DFT results

GaMg3 (P6_3/mmc) was studied in DFT-r2SCAN, where its plasma frequency equals 6.84 eV, its rms Fermi velocity equals 9.07 ×10⁵ m/s, its resistivity times mean free path equals 10.4 ×10⁻¹⁶ Ω m², its lowest plasma frequency equals 6.74 eV, its highest plasma frequency equals 7.03 eV and its resistivity times mean free path along best axis equals 9.86 ×10⁻¹⁶ Ω m².